At the WC level, CoAl (P63/mmc) shows a total magnetic moment of 0.49 μB per formula unit. At the BEEF-vdW level, triclinic CrF₃Fe₂O₃ (P1̄) shows a total magnetic moment of 0.00 μB per formula unit.